At the r2SCAN shifted to the HSE06 gap level, Na2RhH2F8 in C2/m, No. 12 shows a RI (long-wavelength limit) of 1.55, an electronic contribution to the dielectric constant of 2.41, an index of refraction n for 589 nm light of 1.58, a static electronic birefringence of 0.043, a birefringence value (Δn) at λ = 589 nm of 0.056 and a threshold energy for direct absorption of 1 per micrometer of 2.58 eV.